## Li2O in Fm-3m
DFT-PBE results
cell volume (12 atoms): 99.43 Å³
volume per atom: 8.286 Å³